Computed values

crystal & symmetry & method & conventional cell volume [Å³] & number of formula units Z \\
\hline
ZrMoTe4 & P-6m2 & rev-vdW-DF2 & 165.3 & 1 \\